Simulation summary

Na4GeO4 (P-1), Ni replacing Ge by r²SCAN with HSE06 band edges -> number of unpaired electrons (q = +1) 5, number of unpaired electrons (q = 0) 4, number of unpaired electrons (q = -1) 3
SrCuSb (P63/mmc), Li replacing Sr by r²SCAN+rVV10 with HSE06 band edges -> transition level ε(−/0) measured from the VBM 0.01 eV, transition level ε(−/0) measured down from the CBM 0.40 eV
Rb3YNp2S6 (C2/m) by r²SCAN+rVV10 -> theoretical minimum direct band gap 0.84 eV
Hf3CN2 (C2/m), C2/m order with 50% unlike pairs by PET-OMat-S (machine-learned potential) -> formation energy per atom -1.59 eV per atom
Ni3Fe4(PO4)6 (P-1) by r²SCAN+U -> C24 4.8 GPa, C25 -4.7 GPa, C26 2.5 GPa, C34 -1.2 GPa, C35 -6.9 GPa, C36 1.2 GPa
ordered In0.2Ga0.8As(010) surface (Cm), 6.1 Å thick film by HSE06 hybrid DFT -> conduction band minimum below the vacuum level 4.52 eV
Ba2LaMoO6 (C2/m) by r²SCAN+U -> electron effective mass 1.10 m0
Na3NiH5 (Cmcm) by r2SCAN meta-GGA -> mean Bader charge on sodium atoms 0.83 e, mean Bader charge on nickel atoms 0.09 e, mean Bader charge on hydrogen atoms -0.52 e
La2MgAu4Sn3 (P-4m2) by r2SCAN meta-GGA -> N(E_F) with SOC 0.34 per eV per atom
NiWO4 (P2/c), P substituting for O (next to 1 Ni and 2 W), 1 in 16 by DFT (PBEsol) (remark: not the ground state; doubtful) -> substitution energy E_sub 4.14 eV
Bi(0001)–single-layer PtS2 interface by r²SCAN+rVV10 -> work of adhesion W_adh for rigid separation 0.324 J/m2, interfacial separation d_int 2.97 Å, WF of the contact 4.23 eV, E_vac(with sheet) − E_vac(without sheet) 0.553 eV
Na(H2SO4)3(HSO4) (P1) by r2SCAN meta-GGA -> r2SCAN gap without SOC 6.73 eV